Crystal  Symmetry  Functional  Result
In$_{6}$TeSe$_{2}$S$_{3}$  P3m1, no. 156  HSE06+D3  unit-cell edge length a 3.999 angstrom; c-axis lattice parameter 25.58 angstrom; mass density 5.018 g/cm³; average distance from each atom to its closest neighbor 2.614 angstrom; minimum first-shell coordination distance d$_{min}$ of In 2.547 angstrom; largest In–ligand distance in the first coordination shell 2.799 angstrom
P42/mnm CrO2(101) on I41/a SrAu2O4(110)  -  r²SCAN+rVV10  shortest interfacial contact distance 1.62 angstrom; dipole-induced potential shift at the interface 1.00 eV
C$_{8}$H$_{8}$Br$_{2}$CdN$_{2}$S$_{2}$  P$\bar{1}$, no. 2  r²SCAN+rVV10  conduction-band effective mass 3.90 mₑ
Ga$_{5}$As$_{3}$S$_{3}$  Pmm2, no. 25  r2SCAN meta-GGA  ⟨V$_{Bader}$⟩(Ga) 15.0 Å^3; ⟨V$_{Bader}$⟩(As) 28.2 Å^3; ⟨V$_{Bader}$⟩(S) 30.6 Å^3
MgZrN$_{2}$  R$\bar{3}$m, no. 166  r²SCANh  cell volume per atom 11.4 Å³/atom
Ba$_{2}$MgAg$_{3}$As$_{4}$  P$\bar{4}$m2, no. 115  r2SCAN meta-GGA  average QTAIM charge of Ba 1.34 e; average QTAIM charge of Mg 1.58 e; average QTAIM charge of Ag -0.10 e; average QTAIM charge of As -0.99 e
Ba$_{2}$PdPt$_{3}$Al$_{4}$  P$\bar{4}$m2, no. 115  r2SCAN meta-GGA  Al 3p orbital occupancy per atom 2.2; centre of gravity of the occupied Al 3p states with respect to the Fermi energy -3.21 eV
SrZr(BO$_{3}$)$_{2}$  R$\bar{3}$, no. 148  r2SCAN meta-GGA  Zr 4d orbital occupancy per atom 1.7; centre of gravity of the occupied Zr 4d states with respect to the top of the valence band -3.43 eV; B 2p orbital occupancy per atom 1.0; centre of gravity of the occupied B 2p states with respect to the top of the valence band -4.14 eV; O 2p orbital occupancy per atom 5.0; centre of gravity of the occupied O 2p states with respect to the top of the valence band -2.44 eV